## FeTiSb [F-43m, cubic]
r2SCAN meta-GGA results
net moment: 0.98 μB/formula unit

## Pb3TiO5 [P4/nmm]
r2SCAN+rVV10 results
net moment: 0.00 μB/formula unit

## AuCrNa4O5 [Cmcm, orthorhombic]
r2SCAN meta-GGA results
remark: another spin order may be lower
net moment: 3.00 μB/formula unit

## Rb4BaAs2Se [I4/mcm]
r2SCAN+rVV10 results
net moment: 0.00 μB/formula unit

## AuTa2Hf [P4/nmm, tetragonal]
r2SCAN meta-GGA results
net moment: 0.00 μB/formula unit

## Al3AgMn2 [P4/mmm, tetragonal]
DFT (PBEsol) results
remark: other calculations of this phase find no net moment
net moment: 4.12 μB/formula unit

## DCPA (CaHPO4) [Cc, monoclinic]
r2SCAN meta-GGA results
net moment: 0.00 μB/formula unit

## Ni3Ca4LiH12 [Im-3m, cubic]
r2SCAN meta-GGA results
net moment: 0.00 μB/formula unit

## Ni2SrO3 [Cmmm, orthorhombic]
r2SCAN meta-GGA results
remark: doubtful; another spin order may be lower
net moment: 0.81 μB/formula unit

## manganese monoantimonide (MnSb) [P63/mmc, hexagonal]
DFT (PBEsol) results
net moment: 3.01 μB/formula unit

## Pt4CoY2Ge3 [P-4m2, tetragonal]
r2SCAN meta-GGA results
net moment: 2.17 μB/formula unit

## Mg2Zn3Si4P9 [C2]
r2SCAN meta-GGA results
net moment: 0.00 μB/formula unit

## GaZnDy [P-6m2, hexagonal]
r2SCAN meta-GGA results
remark: 4f moments left out
net moment: 0.00 μB/formula unit

## V2Ga3 [P4/m]
r2SCAN meta-GGA results
net moment: 0.00 μB/formula unit

## PdAs3 [Im-3, cubic]
r2SCAN meta-GGA results
net moment: 0.00 μB/formula unit

## SrIr2As2 [P4/nmm]
r2SCAN meta-GGA results
net moment: 0.00 μB/formula unit

## RhNi2Hf [P4/mmm, tetragonal]
DFT (PBEsol) results
net moment: 0.00 μB/formula unit

## ZnPtRhMn [F-43m, cubic]
AM05 results
remark: other calculations of this phase find no net moment
net moment: 4.20 μB/formula unit

## Co3Sr2O5 [Immm, orthorhombic]
r2SCAN meta-GGA results
remark: another spin order may be lower
net moment: 7.67 μB/formula unit

## Al3Fe2 [I4/mmm, tetragonal]
DFT (PBEsol) results
remark: the magnetic order is undecided
net moment: 0.24 μB/formula unit

## AlNaSi2S6 [P32, trigonal]
r2SCAN meta-GGA results
net moment: 0.00 μB/formula unit

## BeB2N2 [P3m1, trigonal]
r2SCAN meta-GGA results
net moment: 0.00 μB/formula unit

## Cu5KSi3 [Cmcm, orthorhombic]
DFT (PBEsol) results
net moment: 0.00 μB/formula unit

## RuTi7Zn8N16 [P1, triclinic]
r2SCANh results
net moment: 0.00 μB/formula unit

## NaAgTe [P-6m2]
r2SCAN meta-GGA results
net moment: 0.00 μB/formula unit

## Nb2CeCaO8 [C2, monoclinic]
r2SCAN meta-GGA results
net moment: 0.00 μB/formula unit

## CaNiFeO9P2 [Pnma, orthorhombic]
r2SCAN+U results
remark: the magnetic order is undecided
net moment: 4.00 μB/formula unit

## Mn2Ni2O7 [Fd-3m, cubic]
r2SCAN meta-GGA results
remark: another spin order may be lower
net moment: 8.00 μB/formula unit

## erbium manganite (ErMnO3) [Pnma, orthorhombic]
mBEEF results
net moment: 6.77 μB/formula unit

## Mg2TiO4 [Pnma]
r2SCAN meta-GGA results
net moment: 0.00 μB/formula unit

## V6Pb8BaO24 [P-3m1, trigonal]
r2SCAN meta-GGA results
net moment: 0.00 μB/formula unit

## CdKBr3 [R-3, rhombohedral]
r2SCAN+rVV10 results
net moment: 0.00 μB/formula unit